Calculated properties

## Hf-Pt-Zn compound Hf5PtZn4 (space group P4/mmm)
DFT-r2SCAN results
ρλ along the worst axis: 34.2 ×10⁻¹⁶ Ω m²

## Ba-Mg-Pt-Ga compound Ba2MgPt4Ga3 (space group P-4m2)
DFT-r2SCAN results
ρλ along the worst axis: 26.0 ×10⁻¹⁶ Ω m²

## Sr-Ag-Zn compound SrAg9Zn3 (space group C2/m)
DFT-r2SCAN results
ρλ along the worst axis: 13.8 ×10⁻¹⁶ Ω m²

## scandium phosphide (Sc3P2) (space group Pnma)
DFT-r2SCAN results
ρλ along the worst axis: 63.1 ×10⁻¹⁶ Ω m²

## ordered NiGe0.5Si0.5 (space group P2_1/m)
DFT-r2SCAN results
ρλ along the worst axis: 16.3 ×10⁻¹⁶ Ω m²

## Sc2ZrSe (space group Cmcm)
DFT-r2SCAN results
ρλ along the worst axis: 50.7 ×10⁻¹⁶ Ω m²

## Y-Sc-Al compound Y3Sc2Al3 (space group Immm)
DFT-r2SCAN results
ρλ along the worst axis: 36.7 ×10⁻¹⁶ Ω m²

## Ca-Pd-Ga compound Ca2PdGa3 (space group Fmmm)
DFT-r2SCAN results
ρλ along the worst axis: 18.0 ×10⁻¹⁶ Ω m²